First-principles data

KSbO3 (R-3) was studied in CHGNet 0.3.0 (machine-learned potential), where its conventional cell volume (hexagonal axes) equals 482.5 Å³, its number of atoms in the cell equals 30 and its volume per atom equals 16.08 Å³.
Ni2NCl (#115) was studied in DFT (LDA), where its conventional cell volume equals 47.73 Å³ and its number of atoms in the cell equals 4.